Calculated properties

hexagonal Nb$_{2}$SrBa$_{3}$O$_{9}$(10$\bar{1}$4) surface (P6$_{3}$/m, #176); r2SCAN meta-GGA (remark: may be polar); surface formation energy 1.14 J m⁻²
orthorhombic GaAuCa(1 0 1) surface (Pnma, #62); r2SCAN meta-GGA; surface formation energy 0.74 J m⁻²
Co2VAl (Fm-3m), (110) surface, ending in Co2VAl over Co2VAl; r2SCAN meta-GGA; surface formation energy 2.68 J m⁻²
tetragonal InAg$_{2}$Au(1 0 0) surface (I4/mmm, #139), d$_{slab}$ = 6.1 Å; DFT (PBEsol); surface formation energy 1.04 J m⁻²
tetragonal Sc$_{4}$GeS$_{2}$(1 0 0) surface (I4/mmm, #139); r2SCAN meta-GGA; surface formation energy 0.76 J m⁻²
monoclinic BiAg$_{2}$BrF$_{4}$(2 0 1) surface (C2/m, #12); r2SCAN meta-GGA; surface formation energy 0.33 J m⁻²
monoclinic Bi$_{5}$Sn$_{2}$Na$_{4}$(0 0 1) surface (P2/m, #10); r2SCAN+rVV10; surface formation energy 0.45 J m⁻²
Tm2MgGe2 (P4/mbm), (110) surface, ending in half a plane of Mg over Tm; r2SCAN meta-GGA; surface formation energy 1.47 J m⁻²
tetragonal PdTa$_{8}$(1 0 0) surface (I4/mmm, #139), d$_{slab}$ = 14.4 Å; HSE06 hybrid DFT (remark: doubtful: it includes the strain energy of another functional's geometry); surface formation energy 3.36 J m⁻²
monoclinic Al$_{2}$Ca$_{4}$Si$_{2}$O$_{11}$(3 1 $\bar{1}$) surface (C2, #5); r2SCAN meta-GGA; surface formation energy 1.27 J m⁻²
MgAu2Ga (P63/mmc), (10-11) surface; r2SCAN meta-GGA; surface formation energy 0.97 J m⁻²
Ta2MoPd (P4/mmm), (110) surface, 4.6 Å film; PET-OMat-S (machine-learned potential); surface formation energy 2.04 J m⁻²
tetragonal ThCeO$_{4}$(1 1 1) surface (I4$_{1}$/amd, #141); r2SCAN meta-GGA; surface formation energy 1.07 J m⁻²
monoclinic AlCdAgTe$_{3}$(5 1 $\bar{2}$) surface (Cm, #8); r2SCAN meta-GGA; surface formation energy 0.30 J m⁻²
monoclinic CrFeNi$_{2}$O$_{5}$(1 0 0) surface (C2/m, #12); r2SCAN+U; surface formation energy 1.07 J m⁻²
LaAg4Sc3S8 (P3m1), (10-10) surface; r2SCAN meta-GGA; surface formation energy 0.55 J m⁻²
ScPt2In7 (I4/mmm), (101) surface; r2SCAN meta-GGA; surface formation energy 0.89 J m⁻²
marcasite-type NiSe2 (Pnnm), (100) surface, 4.8 Å film; MS-PBEl (remark: doubtful: it includes the strain energy of another functional's geometry); surface formation energy 0.67 J m⁻²
monoclinic La$_{4}$CSe$_{3}$(0 1 0) surface (P2/c, #13), d$_{slab}$ = 8.4 Å; PET-OMat-S (machine-learned potential); surface formation energy 0.61 J m⁻²
rhombohedral Bi$_{2}$CaSe$_{4}$(0001) surface (R$\bar{3}$m, #166); r2SCAN meta-GGA; surface formation energy 0.04 J m⁻²
orthorhombic CuLuSrSe$_{3}$(1 3 0) surface (Cmcm, #63); r2SCAN meta-GGA; surface formation energy 0.50 J m⁻²
VCo2NiSi5 (Imm2), (100) surface, 5.6 Å film; r2SCAN meta-GGA; surface formation energy 2.06 J m⁻²
CuV2O6 (Cmmm), (001) surface; r2SCAN meta-GGA; surface formation energy 0.35 J m⁻²
fluorite-type Ga$_{2}$Au(1 0 0) surface; r2SCAN meta-GGA; surface formation energy 0.86 J m⁻²